Simulation summary

Q: What does SevenNet-0 (machine-learned potential) give for ZrSiO4 in P2?
A: The unit cell volume is 297.6 Å³ and the number of atoms in the cell is 18.

Q: What does MACE-MPA-0 (machine-learned potential) give for NiAu4Ag in P4/mmm?
A: The unit cell volume (6 atoms) is 101.0 Å³.